When RhTiSc [P6̄2m, no. 189] is calculated with r²SCAN+SOC, the conventional cell volume is 162.2 Å³ and the number of formula units Z is 3.